La$_4$O$_4$Se$_3$ (space group Amm2)
functional: r²SCAN
upper bound on the polarization switching barrier: 4.1 meV/atom
potential-well depth of the polar phase (upper limit): 4.1 meV/atom
upper bound on the ideal switching field: 11.1 MV/cm
E$_{nonpolar}$ − E$_{polar}$: 4.1 meV/atom

GaCa$_3$Na$_3$P$_4$ (space group P6$_3$mc)
functional: r²SCAN
upper bound on the polarization switching barrier: 69.6 meV/atom
potential-well depth of the polar phase (upper limit): 69.6 meV/atom
E$_{nonpolar}$ − E$_{polar}$: 69.6 meV/atom

β-SnB$_4$O$_7$
functional: r²SCAN
upper bound on the polarization switching barrier: 232 meV/atom
potential-well depth of the polar phase (upper limit): 71.9 meV/atom
E$_{nonpolar}$ − E$_{polar}$: 71.9 meV/atom

CaHfGe2O7 (space group C2)
functional: r²SCAN
upper bound on the polarization switching barrier: 463 meV/atom
upper bound on the ideal switching field: 171 MV/cm
E$_{nonpolar}$ − E$_{polar}$: 463 meV/atom